R-3m BaSiF6(10-10) on Fm-3m NaF(100); r2SCAN+rVV10 with HSE06 band edges; valence band discontinuity ΔEv (positive if higher in BaSiF6): -1.40 eV; conduction band discontinuity ΔEc (positive if higher in BaSiF6): 0.0755 eV
Fm-3m GeTe(100) on Ibam Ba2ZnAs2(010); r2SCAN+rVV10 with HSE06 band edges; valence band discontinuity ΔEv (positive if higher in GeTe): 0.467 eV; conduction band discontinuity ΔEc (positive if higher in GeTe): -0.368 eV
MgPdF6(11-20) [R-3] deposited on TeO3(11-20) [R-3c], lattice match 4; r2SCAN+rVV10 with HSE06 band edges; valence band discontinuity ΔEv (positive if higher in MgPdF6): -0.658 eV; conduction band discontinuity ΔEc (positive if higher in MgPdF6): 0.432 eV
AlGaN2(100) [Pmc21] [wurtzite (11-20)] deposited on Cu2ZnGeS4(001) [I-42m]; r2SCAN+rVV10 with HSE06 band edges; valence band discontinuity ΔEv (positive if higher in AlGaN2): -0.81 eV; conduction band discontinuity ΔEc (positive if higher in AlGaN2): 1.91 eV
MoS2(0001) [P63/mmc] deposited on ZrO2(111) [Fm-3m]; r2SCAN+rVV10 with HSE06 band edges; valence band discontinuity ΔEv (positive if higher in MoS2): 2.23 eV; conduction band discontinuity ΔEc (positive if higher in MoS2): -1.32 eV
RbDyO2(0001) [R-3m] deposited on InP(110) [F-43m]; r2SCAN+rVV10 with HSE06 band edges (remark: 4f levels left out); valence band discontinuity ΔEv (positive if higher in RbDyO2): 1.05 eV; conduction band discontinuity ΔEc (positive if higher in RbDyO2): 4.70 eV
F-43m AlP(110) on P-4m2 Ga2AsP(100) [zincblende (110)], fit 3; r2SCAN+rVV10 with dielectric-dependent hybrid r2SCAN band edges (remark: this method missed its lab check); valence band discontinuity ΔEv (positive if higher in AlP): -1.03 eV; conduction band discontinuity ΔEc (positive if higher in AlP): -0.33 eV
I-42m Zr3GeO8(001) on P63mc GaN(10-10); r2SCAN+rVV10 with HSE06 band edges; valence band discontinuity ΔEv (positive if higher in Zr3GeO8): -1.98 eV; conduction band discontinuity ΔEc (positive if higher in Zr3GeO8): 0.537 eV
Y3TaO7(110) [C2221] deposited on YVO4(100) [I41/amd]; r2SCAN+rVV10 with HSE06 band edges; valence band discontinuity ΔEv (positive if higher in Y3TaO7): 0.628 eV; conduction band discontinuity ΔEc (positive if higher in Y3TaO7): 1.24 eV
RbAu(110) [Pm-3m] deposited on CsCl(110) [Pm-3m]; r2SCAN+rVV10 with HSE06 band edges; valence band discontinuity ΔEv (positive if higher in RbAu): 4.20 eV; conduction band discontinuity ΔEc (positive if higher in RbAu): -2.21 eV
Pnma MoO3(100) on Cmce P(010); r2SCAN+rVV10 with HSE06 band edges; valence band discontinuity ΔEv (positive if higher in MoO3): -3.15 eV; conduction band discontinuity ΔEc (positive if higher in MoO3): -0.341 eV
Fm-3m BaO(100) on Fd-3m Ge(110), fit 2; r2SCAN+rVV10 with HSE06 band edges; valence band discontinuity ΔEv (positive if higher in BaO): -2.07 eV; conduction band discontinuity ΔEc (positive if higher in BaO): 0.489 eV
Cu2ZnSiS4(110) [Pmn21] deposited on PbSe(100) [Fm-3m]; r2SCAN+rVV10 with HSE06 band edges; valence band discontinuity ΔEv (positive if higher in Cu2ZnSiS4): -0.255 eV; conduction band discontinuity ΔEc (positive if higher in Cu2ZnSiS4): 2.13 eV
SrTiO3(110) [Pm-3m] deposited on CsS(011) [Immm]; r2SCAN+rVV10 with HSE06 band edges; valence band discontinuity ΔEv (positive if higher in SrTiO3): -2.07 eV; conduction band discontinuity ΔEc (positive if higher in SrTiO3): -1.43 eV
RbI(110) [Fm-3m] deposited on TlI(001) [Cmcm]; r2SCAN+rVV10 with HSE06 band edges; valence band discontinuity ΔEv (positive if higher in RbI): -1.00 eV; conduction band discontinuity ΔEc (positive if higher in RbI): 1.35 eV
Pbca HfO2(001) on Cmcm CsCuO(100); r2SCAN+rVV10 with HSE06 band edges; valence band discontinuity ΔEv (positive if higher in HfO2): -3.33 eV; conduction band discontinuity ΔEc (positive if higher in HfO2): 0.492 eV
ZnSnP2(110) [I-42d] deposited on AlAs(110) [F-43m]; r2SCAN+rVV10 with HSE06 band edges (remark: not checked against measurements); valence band discontinuity ΔEv (positive if higher in ZnSnP2): 0.21 eV; conduction band discontinuity ΔEc (positive if higher in ZnSnP2): -0.05 eV
Mg2Sn(111) [Fm-3m] deposited on MnPS3(001) [C2/m]; r2SCAN+rVV10 with HSE06 band edges; valence band discontinuity ΔEv (positive if higher in Mg2Sn): 2.65 eV; conduction band discontinuity ΔEc (positive if higher in Mg2Sn): -0.29 eV
R-3c AlF3(10-14) on Amm2 BaTiO3(010); r2SCAN+rVV10 with HSE06 band edges; valence band discontinuity ΔEv (positive if higher in AlF3): -4.07 eV; conduction band discontinuity ΔEc (positive if higher in AlF3): 3.16 eV
Ca2ZnN2(001) [I4/mmm] deposited on Mg3BN3(10-12) [P63/mmc]; r2SCAN+rVV10 with HSE06 band edges; valence band discontinuity ΔEv (positive if higher in Ca2ZnN2): 1.59 eV; conduction band discontinuity ΔEc (positive if higher in Ca2ZnN2): 0.611 eV
Sr2Sn(100) [Pnma] deposited on Ta2O5(100) [C2/c]; r2SCAN+rVV10 with HSE06 band edges; valence band discontinuity ΔEv (positive if higher in Sr2Sn): 4.56 eV; conduction band discontinuity ΔEc (positive if higher in Sr2Sn): 0.40 eV
BN(110) [F-43m] deposited on XeF2(101) [I4/mmm]; r2SCAN+rVV10 with HSE06 band edges; valence band discontinuity ΔEv (positive if higher in BN): -0.441 eV; conduction band discontinuity ΔEc (positive if higher in BN): 1.47 eV
NiBr2(0001) [R-3m] deposited on BeO2H2(001) [P212121]; r2SCAN+rVV10 with HSE06 band edges; valence band discontinuity ΔEv (positive if higher in NiBr2): 1.49 eV; conduction band discontinuity ΔEc (positive if higher in NiBr2): -2.83 eV
CaTiO3(010) [Pnma] deposited on TiO2(112) [I41/amd]; r2SCAN+rVV10 with HSE06 band edges; valence band discontinuity ΔEv (positive if higher in CaTiO3): 0.125 eV; conduction band discontinuity ΔEc (positive if higher in CaTiO3): 0.460 eV
AlAs(100) [F-43m] deposited on MgGeP2(001) [I-42d], lattice match 2; HSE06 (remark: not checked against measurements); valence band discontinuity ΔEv (positive if higher in AlAs): 0.12 eV; conduction band discontinuity ΔEc (positive if higher in AlAs): 0.01 eV
ZrS2(0001) [P-3m1] deposited on Ca2SnO4(010) [Pbam]; r2SCAN+rVV10 with HSE06 band edges; valence band discontinuity ΔEv (positive if higher in ZrS2): 2.17 eV; conduction band discontinuity ΔEc (positive if higher in ZrS2): -0.635 eV
CdTe(110) [F-43m] deposited on Ga3PO7(11-20) [R3m]; r2SCAN+rVV10 with HSE06 band edges; valence band discontinuity ΔEv (positive if higher in CdTe): 2.23 eV; conduction band discontinuity ΔEc (positive if higher in CdTe): -1.95 eV
PdSe2(001) [Pbca] deposited on SrMg2Bi2(0001) [P-3m1]; r2SCAN+rVV10 with HSE06 band edges; valence band discontinuity ΔEv (positive if higher in PdSe2): -0.943 eV
InAs(100) [F-43m] deposited on BaTiO3(100) [Amm2]; r2SCAN+rVV10 with HSE06 band edges; valence band discontinuity ΔEv (positive if higher in InAs): 3.09 eV
SiC(110) [F-43m] deposited on GaN(110) [F-43m]; r2SCAN+rVV10 with HSE06 band edges; valence band discontinuity ΔEv (positive if higher in SiC): 0.63 eV [measured: the interface of SiC with GaN: valence band offset = 1.02 eV (in size, on 6H-SiC, type-II)]
MgGeAs2(110) [I-42d] deposited on AlInP2(100) [P-4m2] [zincblende (110)]; r2SCAN+rVV10 with HSE06 band edges; valence band discontinuity ΔEv (positive if higher in MgGeAs2): 0.359 eV; conduction band discontinuity ΔEc (positive if higher in MgGeAs2): -0.315 eV
NaCl(100) [Fm-3m] deposited on PbSe(100) [Fm-3m]; r2SCAN+rVV10 with HSE06 band edges; valence band discontinuity ΔEv (positive if higher in NaCl): -3.36 eV; conduction band discontinuity ΔEc (positive if higher in NaCl): 3.02 eV